- Ta$_{3}$C (R$\bar{3}$m): DFT (r2SCAN) cell volume (hexagonal axes) 180.7 Å³, number of atoms in the cell 12, volume per atom 15.06 Å³